Computed values

With r2SCAN, we obtain for Mg$_{3}$Ga$_{2}$Sn (space group No. 123) a gallium electric field gradient (V$_{zz}$) of -3.15 ×10²¹ V/m², an asymmetry parameter of the electric field gradient at Ga of 0.00, a size of the Ga NMR quadrupolar coupling C$_{Q}$ of 13.0 MHz, a max. NQR freq. (Ga) of 6.50 MHz, a tin electric field gradient (V$_{zz}$) of -8.21 ×10²¹ V/m² and an asymmetry parameter of the electric field gradient at Sn of 0.00.
With r2SCAN, we obtain for ordered Zr$_{0.5}$Ti$_{0.5}$Pd (space group No. 11) a zirconium electric field gradient (V$_{zz}$) of 3.65 ×10²¹ V/m², an asymmetry parameter of the electric field gradient at Zr of 0.30, a size of the Zr NMR quadrupolar coupling C$_{Q}$ of 15.5 MHz, a max. NQR freq. (Zr) of 4.57 MHz, a titanium electric field gradient (V$_{zz}$) of 1.21 ×10²¹ V/m² and an asymmetry parameter of the electric field gradient at Ti of 0.60.
With r2SCAN+rVV10, we obtain for Li$_{2}$YAcTe$_{4}$ (space group No. 10) an yttrium electric field gradient (V$_{zz}$) of -0.98 ×10²¹ V/m², an asymmetry parameter of the electric field gradient at Y of 0.51, an actinium electric field gradient (V$_{zz}$) of -3.78 ×10²¹ V/m² and an asymmetry parameter of the electric field gradient at Ac of 0.86.
With r2SCAN, we obtain for ordered K$_{0.5}$Na$_{1.5}$ZnGe (space group No. 6) a potassium electric field gradient (V$_{zz}$) of -1.37 ×10²¹ V/m², an asymmetry parameter of the electric field gradient at K of 0.37, a size of the K NMR quadrupolar coupling C$_{Q}$ of 2.00 MHz, a max. NQR freq. (K) of 1.02 MHz and a zinc electric field gradient (V$_{zz}$) of -13.6 ×10²¹ V/m².
Calculations on Mg2Co5GaB2 (space group P4/mbm) with r2SCAN yield a magnesium electric field gradient (V$_{zz}$) of -0.47 ×10²¹ V/m², an asymmetry parameter of the electric field gradient at Mg of 0.84, a size of the Mg NMR quadrupolar coupling C$_{Q}$ of 2.28 MHz, a max. NQR freq. (Mg) of 0.618 MHz, a gallium electric field gradient (V$_{zz}$) of 3.72 ×10²¹ V/m² and an asymmetry parameter of the electric field gradient at Ga of 0.00.
With r2SCAN, we obtain for Sc$_{4}$HfP$_{5}$ (space group No. 71) a hafnium electric field gradient (V$_{zz}$) of -3.95 ×10²¹ V/m², an asymmetry parameter of the electric field gradient at Hf of 0.96, a size of the Hf NMR quadrupolar coupling C$_{Q}$ of 322 MHz and a max. NQR freq. (Hf) of 62.1 MHz.
Calculations on Ta$_{7}$Nb$_{2}$Pd (space group No. 2) with r2SCAN yield a niobium electric field gradient (V$_{zz}$) of -0.96 ×10²¹ V/m², an asymmetry parameter of the electric field gradient at Nb of 0.54, a size of the Nb NMR quadrupolar coupling C$_{Q}$ of 7.45 MHz, a max. NQR freq. (Nb) of 1.21 MHz, a palladium electric field gradient (V$_{zz}$) of 1.97 ×10²¹ V/m² and an asymmetry parameter of the electric field gradient at Pd of 0.93.
With r2SCAN, we obtain for LaPd2P (space group Cmcm) a lanthanum electric field gradient (V$_{zz}$) of -5.78 ×10²¹ V/m², an asymmetry parameter of the electric field gradient at La of 0.18, a size of the La NMR quadrupolar coupling C$_{Q}$ of 28.8 MHz, a max. NQR freq. (La) of 6.15 MHz, a phosphorus electric field gradient (V$_{zz}$) of 1.38 ×10²¹ V/m² and an asymmetry parameter of the electric field gradient at P of 0.05.